Pb2ScSbO6 (space group R3), gap: HSE06, wavelength: 197, period: 102, width: 31, height: 153 by r²SCAN with the gap of HSE06, with independent particles => film refractive index at 197 nm 2.20, k_film(197 nm) 1.25